{"compound": "SrCuTeF", "space_group": "P4/nmm, #129", "system": "lithium at the strontium position (Li_Sr), in the growth that favours it most", "method": "r2SCAN with HSE06 band edges", "defect formation energy of the 0 charge state for E_F at the valence band edge [eV]": 0.93, "defect formation energy of the -1 charge state for E_F at the valence band edge [eV]": 1.01}
{"compound": "RbNbO3", "space_group": "P4mm, #99", "system": "terbium at the rubidium position (Tb_Rb), in the growth that favours it most", "method": "r2SCAN with HSE06 band edges", "remark": "further charges may be stable", "defect formation energy of the +2 charge state for E_F at the valence band edge [eV]": -5.30, "defect formation energy of the +1 charge state for E_F at the valence band edge [eV]": -2.29, "defect formation energy of the 0 charge state for E_F at the valence band edge [eV]": 0.76}
{"compound": "Cu2MgSnTe4", "space_group": "I-42m, #121", "system": "magnesium vacancy (V_Mg), in the growth that favours it most", "method": "r2SCAN+rVV10 with HSE06 band edges", "remark": "further charges may be stable", "defect formation energy of the 0 charge state for E_F at the valence band edge [eV]": 1.45, "defect formation energy of the -1 charge state for E_F at the valence band edge [eV]": 1.51, "defect formation energy of the -2 charge state for E_F at the valence band edge [eV]": 1.73}
{"compound": "SrCa5O6", "space_group": "C2/m", "system": "interstitial Ca, in the growth that favours it most", "method": "r2SCAN with HSE06 band edges", "remark": "further charges may be stable", "defect formation energy of the 0 charge state for E_F at the valence band edge [eV]": 8.54}